DFT results

compound & space group & functional & remark & result \\
\hline
NiSi$_3$V & Cmmm, orthorhombic & r²SCAN+rVV10 & another spin order may be lower & net moment 1.84 μB/formula unit \\
K5AsS4Br2 & Amm2, #38 & r²SCAN+rVV10 & - & magnetic moment 0.00 μB per formula unit \\
Fe$_5$Sc & P6/mmm, hexagonal & PBEsol & another spin order may be lower & total spin moment per formula unit 8.92 μB \\
LaTiNbO6 & P312 & r²SCAN & - & net magnetic moment 0.00 μB per formula unit \\
AlB2-type VB2 & P6/mmm & revTPSS & - & total magnetic moment 0.00 μB/formula unit \\
Ba$_2$GdInTe$_5$ & Cmc2$_1$, orthorhombic & BEEF-vdW & in its own antiferromagnetic order & magnetic moment 0.00 μB per formula unit \\
hexagonal rubidium manganese trichloride & - & r²SCAN+rVV10 & - & magnetic moment per formula unit 0.00 μB \\
O$_5$Pb$_2$W & Cc, monoclinic & r²SCAN+rVV10 & - & magnetic moment per formula unit 0.00 μB \\
La$_2$Mo$_2$Te$_5$ & Pmma, orthorhombic & r²SCAN+rVV10 & - & magnetic moment 0.00 μB per formula unit \\
Be3Al2C3 & P63/mmc & PBE & - & total magnetic moment 0.00 μB/formula unit \\
Rh$_2$Si$_2$Y & I4/mmm, tetragonal & r²SCAN & - & magnetic moment 0.00 μB per formula unit \\
D019 Fe$_3$Ga & P6$_3$/mmc, hexagonal & r²SCAN & - & total magnetic moment 7.15 μB/formula unit \\